First-principles data

We ran derived from AMSET without the carriers' screening of phonons (r2SCAN's bands fitted to HSE06's, with spin-orbit coupling), and from the phonons' Boltzmann equation (r2SCAN+rVV10) on trigonal STeW (P-3m1) and found that its maximum n-type thermoelectric figure of merit at 900 K (κL scaled from 300 K) is 0.57.